First-principles data

Formula  Space group  Functional  Result
ZrSc₂Ba₃O₉  P3̄m1, #164  r2SCAN  unit cell volume 220.6 Å³; number of formula units Z 1
β-silver bismuth diselenide  -  PBE  conventional cell volume (hexagonal axes, 12 atoms) 303.0 Å³; volume per atom 25.25 Å³
CsNaSe  P4/nmm, #129  MACE-MPA-0 (machine-learned potential)  cell volume V 251.5 Å³; number of atoms in the cell 6; volume per atom 41.91 Å³
Au₄NbZn₃  P4/mmm, #123  HISS  unit cell volume 129.1 Å³; number of formula units Z 1
NiMoB  Pnma, #62  PBE  cell volume (Z = 4) 124.1 Å³
BaPd2Al2  I4/mmm  r2SCAN  unit cell volume 219.6 Å³; number of atoms in the cell 10
AlNaRb₂Cl₆  Fm3̄m, #225  LDA  unit-cell volume 950.7 Å³; number of atoms in the cell 40
AgSbSeTe  P3m1, #156  SevenNet-l3i5 (machine-learned potential)  unit cell volume (Z = 1) 108.0 Å³; volume per atom 27.01 Å³
TiSn  P-3m1  PBE  unit cell volume (Z = 2) 97.55 Å³; volume per atom 24.39 Å³
Ba₄AsSbBr₂  P2/m, #10  PBEsol  volume of the unit cell 311.0 Å³; number of atoms in the cell 8; volume per atom 38.87 Å³
AlGaCu₂Te₂Se₂  C2, #5  HSE06  unit cell volume 397.0 Å³; number of formula units Z 2; volume per atom 24.81 Å³
Ni₃Li₂O₆  C2/m, #12  r²SCAN+U  unit-cell volume 198.4 Å³; number of formula units Z 2